Computed values

PBEsol predicts that tetragonal Ba4MgZn3Ge4 [I-42m] has a unit cell volume of 621.1 Å³, a number of formula units Z of 2 and a volume per atom of 25.88 Å³. PET-OMAD-S (machine-learned potential) gives tetragonal Rb2PdBr4 [I4/mmm] a unit cell volume (14 atoms) of 512.0 Å³. r2SCAN predicts that orthorhombic Ni2PtAl3 [Cmmm] has a unit cell volume (12 atoms) of 152.4 Å³. SevenNet-0+D3(BJ) (machine-learned potential) predicts that tetragonal ZnAlInSiN4 [I-4] has a unit cell volume of 185.5 Å³ and a number of formula units Z of 2.